MoGeO4 [I41md]
functional: DFT-PBEsol
unit-cell volume: 249.2 Å³
number of atoms in the cell: 24

AlGa<sub>3</sub>Ni<sub>2</sub>La<sub>2</sub> [Cmmm, orthorhombic]
functional: DFT-PBE
volume of the conventional unit cell: 321.7 Å³
number of formula units Z: 2

HfGeO4 [I41/amd]
functional: MS2
unit cell volume (Z = 4): 274.7 Å³

CrHfZr<sub>4</sub>N<sub>6</sub> [C2/m, monoclinic]
functional: DFT-HSE06
unit cell volume (Z = 2): 308.0 Å³
volume per atom: 12.83 Å³

Ga<sub>5</sub>As<sub>4</sub>P [Imm2, orthorhombic]
functional: PET-OMat-S (machine-learned potential)
cell volume: 463.8 Å³
number of formula units Z: 2
volume per atom: 23.19 Å³

TaBiO<sub>3</sub>Te [P2<sub>1</sub>/m, monoclinic]
functional: DFT-r2SCAN
unit cell volume (12 atoms): 247.6 Å³

TaNiO<sub>4</sub> [Cmmm, orthorhombic]
functional: DFT-PBE
unit-cell volume: 131.8 Å³
number of formula units Z: 2
volume per atom: 10.98 Å³

Sr<sub>2</sub>BaLi<sub>3</sub>P<sub>3</sub> [R32, rhombohedral]
functional: DFT-PBEsol
unit cell volume (hexagonal axes): 613.0 Å³
number of formula units Z: 3
volume per atom: 22.71 Å³

Cs3AuBr2 [I4/mmm]
functional: DFT-r2SCAN
unit cell volume: 585.0 Å³
number of formula units Z: 2
volume per atom: 48.75 Å³

Al<sub>2</sub>Au<sub>2</sub>MgBa [P-3m1, trigonal]
functional: DFT-r2SCAN
volume of the conventional unit cell: 139.1 Å³
number of formula units Z: 1

Nb<sub>2</sub>AgCuO<sub>6</sub> [P2<sub>1</sub>, monoclinic]
functional: SevenNet-0 (machine-learned potential)
conventional cell volume (20 atoms): 241.9 Å³

In<sub>4</sub>N<sub>3</sub>P [Pm, monoclinic]
functional: DFT-PBEsol
conventional cell volume: 141.3 Å³
number of atoms in the cell: 8
volume per atom: 17.67 Å³